[DFT (r2SCAN)] SnSi4C2Ge3 (Cm, monoclinic): unit cell volume (20 atoms) = 350.5 Å³
[r2SCAN+D3(BJ)] gallium tantalate (I4_1md, tetragonal): unit-cell volume = 258.7 Å³, number of formula units Z = 4
[DFT-PBE] Sn7Li5 (I4mm, tetragonal): cell volume = 547.4 Å³, number of atoms in the cell = 24, volume per atom = 22.81 Å³
[hybrid DFT (HSE06)] K2SI3Br3 (Fmm2, orthorhombic): unit cell volume = 1293 Å³, number of atoms in the cell = 36, volume per atom = 35.91 Å³
[DFT (r2SCAN)] Ra2NO6H3 (P-62m, hexagonal): unit-cell volume = 172.7 Å³, number of formula units Z = 1
[DFT-PBE] Sb4AlGaN6 (Cm, monoclinic): volume of the conventional unit cell = 475.1 Å³, number of formula units Z = 2, volume per atom = 19.80 Å³
[DFT-PBE] Bi2CS (Cm, monoclinic): unit-cell volume = 175.1 Å³, number of formula units Z = 2
[r2SCAN+rVV10] Al2LaN3 (Cmc2_1, orthorhombic): unit cell volume = 314.2 Å³, number of atoms in the cell = 24
[SevenNet-l3i5 (machine-learned potential)] RhMnGe (P-62m, hexagonal): unit cell volume = 134.6 Å³, number of formula units Z = 3
[DFT (r2SCAN)] Au3Sb (Pnma, orthorhombic): unit cell volume (16 atoms) = 332.0 Å³
[DFT-PBE] TeO3 (R-3c): unit-cell volume (hexagonal axes, 24 atoms) = 304.2 Å³
[DFT-PBE] Ni12DyLuP7 (P-6, hexagonal): volume of the conventional unit cell = 257.9 Å³, number of formula units Z = 1
[DFT-PBEsol] ZrY2O5 (Cmcm, orthorhombic): volume of the conventional unit cell (Z = 4) = 442.4 Å³, volume per atom = 13.83 Å³
[MS2] cubic CaTiO3 (Pm-3m): cell volume (5 atoms) = 57.20 Å³, volume per atom = 11.44 Å³
[DFT (r2SCAN)] Y3Zn4Te (R-3m): cell volume (hexagonal axes) = 536.2 Å³, number of formula units Z = 3
[MACE-MPA-0 (machine-learned potential)] VZr2TiN4 (P4mm, tetragonal): unit-cell volume = 87.74 Å³, number of formula units Z = 1